Q: What does full matrix elements in PBEsol, on HSE06's bands give for Rb₂O₂ (Immm, orthorhombic)?
A: The electron mobility calculated with full electron–phonon matrix elements is 19 cm²/Vs.

Task: estimate the full matrix elements in PBEsol, on HSE06's bands result for c-Zr₃N₄ (I-43d, cubic) (carriers: electrons).
Answer: electron mobility calculated with full electron–phonon matrix elements 500 cm²/Vs